DFT results

crystal & symmetry & method & result \\
\hline
Nb$_3$MoMn$_2$ & P4/mmm, #123 & r²SCAN & largest spin moment within a sphere 2.57 μB \\
RbTl3Br8 & C2/m & r2SCAN+rVV10 & energy above hull 36 meV/atom; cohesive energy 2.51 eV/atom; density 4.86 g/cm³; formation energy with spin-orbit coupling -0.842 eV/atom \\